{"formula": "W2AlSi", "sg": "P4mm", "xc": "r2SCAN", "main component Vzz of the EFG tensor at Al [×10²¹ V/m²]": -2.32, "EFG asymmetry parameter η at the Al site": 0.00, "magnitude of CQ(Al) [MHz]": 8.22, "highest ν_NQR(Al) [MHz]": 2.47, "main component Vzz of the EFG tensor at Si [×10²¹ V/m²]": -1.71, "EFG asymmetry parameter η at the Si site": 0.00}
{"formula": "K2BiMoO4(PO4)", "sg": "Ibca", "xc": "r2SCAN", "main component Vzz of the EFG tensor at P [×10²¹ V/m²]": 1.71, "EFG asymmetry parameter η at the P site": 0.01}
{"formula": "Hf5Ru4Pd", "sg": "P4/mmm", "xc": "r2SCAN", "main component Vzz of the EFG tensor at Pd [×10²¹ V/m²]": -3.01, "EFG asymmetry parameter η at the Pd site": 0.00, "magnitude of CQ(Pd) [MHz]": 48.0, "highest ν_NQR(Pd) [MHz]": 14.4}
{"formula": "VRuIr2", "sg": "Ama2", "xc": "r2SCAN", "main component Vzz of the EFG tensor at V [×10²¹ V/m²]": -1.84, "EFG asymmetry parameter η at the V site": 0.28, "magnitude of CQ(V) [MHz]": 2.31, "highest ν_NQR(V) [MHz]": 0.492, "main component Vzz of the EFG tensor at Ru [×10²¹ V/m²]": -2.58}
{"formula": "Ag3Fe2Br8", "sg": "C2/m", "xc": "r2SCAN+U+rVV10", "main component Vzz of the EFG tensor at Fe [×10²¹ V/m²]": 15.1, "EFG asymmetry parameter η at the Fe site": 0.48}
{"formula": "C20H26CdN4O12S2", "sg": "P-1", "xc": "r2SCAN+rVV10", "main component Vzz of the EFG tensor at Cd [×10²¹ V/m²]": -7.07, "EFG asymmetry parameter η at the Cd site": 0.83, "main component Vzz of the EFG tensor at S [×10²¹ V/m²]": 0.50, "EFG asymmetry parameter η at the S site": 0.35, "magnitude of CQ(S) [MHz]": 0.836, "highest ν_NQR(S) [MHz]": 0.426}
{"formula": "Ti2Pd3Pt", "sg": "Cmmm", "xc": "r2SCAN", "main component Vzz of the EFG tensor at Ti [×10²¹ V/m²]": 1.35, "EFG asymmetry parameter η at the Ti site": 0.24, "magnitude of CQ(Ti) [MHz]": 8.05, "highest ν_NQR(Ti) [MHz]": 1.71}
{"formula": "La3Ir2Pd2Sn4", "sg": "Immm", "xc": "r2SCAN", "main component Vzz of the EFG tensor at Pd [×10²¹ V/m²]": 15.1, "EFG asymmetry parameter η at the Pd site": 0.32, "magnitude of CQ(Pd) [MHz]": 241, "highest ν_NQR(Pd) [MHz]": 70.8}
{"formula": "Gd2FeCoSi2", "sg": "P-4m2", "xc": "r2SCAN", "main component Vzz of the EFG tensor at Co [×10²¹ V/m²]": -2.90, "EFG asymmetry parameter η at the Co site": 0.00, "magnitude of CQ(Co) [MHz]": 29.4, "highest ν_NQR(Co) [MHz]": 6.31, "main component Vzz of the EFG tensor at Si [×10²¹ V/m²]": -0.82, "EFG asymmetry parameter η at the Si site": 0.88}
{"formula": "DyCuS2", "sg": "Pnma", "xc": "r2SCAN", "main component Vzz of the EFG tensor at Cu [×10²¹ V/m²]": -2.98, "EFG asymmetry parameter η at the Cu site": 0.01, "magnitude of CQ(Cu) [MHz]": 15.9, "highest ν_NQR(Cu) [MHz]": 7.93}
{"formula": "Au7Ge", "sg": "Fm-3m", "xc": "r2SCAN", "main component Vzz of the EFG tensor at Ge [×10²¹ V/m²]": 0.00}
{"formula": "SrAg2GaS4", "sg": "I-42m", "xc": "r2SCAN", "main component Vzz of the EFG tensor at Ga [×10²¹ V/m²]": 0.71, "EFG asymmetry parameter η at the Ga site": 0.00, "magnitude of CQ(Ga) [MHz]": 2.92, "highest ν_NQR(Ga) [MHz]": 1.46, "main component Vzz of the EFG tensor at S [×10²¹ V/m²]": -10.5, "EFG asymmetry parameter η at the S site": 0.18}
{"formula": "Ruddlesden-Popper Sr2SnO4", "sg": "I4/mmm", "xc": "r2SCAN", "main component Vzz of the EFG tensor at Sr [×10²¹ V/m²]": -6.17, "EFG asymmetry parameter η at the Sr site": 0.00, "magnitude of CQ(Sr) [MHz]": 45.5, "highest ν_NQR(Sr) [MHz]": 7.59, "main component Vzz of the EFG tensor at Sn [×10²¹ V/m²]": -6.00, "EFG asymmetry parameter η at the Sn site": 0.00}
{"formula": "AgPd2Te2", "sg": "C2/m", "xc": "r2SCAN", "main component Vzz of the EFG tensor at Te [×10²¹ V/m²]": 7.17, "EFG asymmetry parameter η at the Te site": 0.02}
{"formula": "Cu2CoTe3", "sg": "C2/m", "xc": "r2SCAN", "main component Vzz of the EFG tensor at Co [×10²¹ V/m²]": 1.01, "EFG asymmetry parameter η at the Co site": 0.12, "magnitude of CQ(Co) [MHz]": 10.3, "highest ν_NQR(Co) [MHz]": 2.20}
{"formula": "ScFeSi", "sg": "Pnma", "xc": "r2SCAN", "main component Vzz of the EFG tensor at Si [×10²¹ V/m²]": -0.35, "EFG asymmetry parameter η at the Si site": 0.89}